| formula | space group | case | method | result |
|---|---|---|---|---|
| wurtzite AlN | P63mc | Ga on Al's site next to interstitial N | HSE06 | net spin moment (charge +3) 0 μB; net spin moment (charge +2) 1 μB; net spin moment (charge +1) 2 μB; net spin moment (charge 0) 1 μB; net spin moment (charge -1) 0 μB; net spin moment (charge -3) 0 μB |
| indium gallium zinc oxide (InGaZnO4) | P2/m | vacancy-hafnium pair (v(Zn)–Hf(In)), ordered alloy | HSE06 | net spin moment (charge -1) 0 μB |